DFT results

orthorhombic ordered Hg0.5Mg0.5S0.75Se0.25 (space group #25)
functional: PET-MAD-S 1.6 (machine-learned potential)
incompressibility: 54 GPa

monoclinic C14H12CdO8S (space group #13)
functional: r²SCAN+rVV10
incompressibility: 18 GPa

orthorhombic In2VO5 (space group #33)
functional: r²SCAN+U
incompressibility: 185 GPa

α-PbSnF4 (space group P4/nmm)
functional: r²SCAN+rVV10
incompressibility: 38 GPa

tetragonal Sc2VO4(AsO4) (space group #119)
functional: r2SCAN
incompressibility: 163 GPa

monoclinic C2H5NaO6P2Zn (space group #14)
functional: r²SCAN+rVV10
incompressibility: 36 GPa

SrCuAs (space group P63/mmc)
functional: r2SCAN
incompressibility: 64 GPa

Zr3WN6 (space group Ia-3)
functional: r²SCAN+rVV10
incompressibility: 240 GPa

orthorhombic Pd5Al3 (space group #55)
functional: r2SCAN
incompressibility: 175 GPa

orthorhombic TaPdGeSi (space group #31)
functional: PBEsol
incompressibility: 163 GPa

tetragonal Ca2Nd2Sn2O (space group #139)
functional: PBEsol
incompressibility: 56 GPa

hexagonal WTeSe (space group #187)
functional: r²SCAN+rVV10
incompressibility: 46 GPa

orthorhombic CaAg2TeSe4 (space group #74)
functional: r2SCAN
incompressibility: 57 GPa

PrMgNi4 (space group F-43m)
functional: r2SCAN
incompressibility: 123 GPa

Li12Al13O26 (space group P-1)
functional: r2SCAN
incompressibility: 148 GPa

tetragonal Ca2Pt3CuAl4 (space group #115)
functional: r2SCAN
incompressibility: 105 GPa

tetragonal ErMn2Ge2 (space group #139)
functional: r2SCAN
incompressibility: 87 GPa

SrCa5Zn4 (space group P4/mmm)
functional: r2SCAN
incompressibility: 28 GPa

monoclinic Co5Ni2 (space group #12)
functional: r2SCAN
incompressibility: 221 GPa

tetragonal Rb2Zn2H4ClF (space group #139)
functional: rVV10
incompressibility: 43 GPa

rhombohedral GaAl3As3Bi (space group #160)
functional: PBEsol
incompressibility: 62 GPa

monoclinic N2S3O5 (space group #14)
functional: r²SCAN+rVV10
incompressibility: 15 GPa

tetragonal AlHfN2 (space group #123)
functional: r2SCAN
incompressibility: 241 GPa

hexagonal V4B11 (space group #191)
functional: r2SCAN
incompressibility: 264 GPa

NbNiPt (space group C2/c)
functional: PBEsol
incompressibility: 245 GPa

BeBrCl (space group Ima2)
functional: r²SCAN+rVV10
incompressibility: 12 GPa

orthorhombic Tm3Pt2Ga9 (space group #71)
functional: r2SCAN
incompressibility: 102 GPa

tetragonal LaCu2Sb2O4Se2 (space group #139)
functional: r²SCAN+rVV10
incompressibility: 70 GPa

MgCoIn (space group P42/mmc)
functional: r2SCAN
incompressibility: 75 GPa

triclinic C9H16B9NO (space group #2)
functional: r²SCAN+rVV10
incompressibility: 12 GPa

HfTiMoAu (space group P4mm)
functional: r2SCAN
incompressibility: 164 GPa

tetragonal Sc2PdGa2 (space group #127)
functional: PBEsol
incompressibility: 106 GPa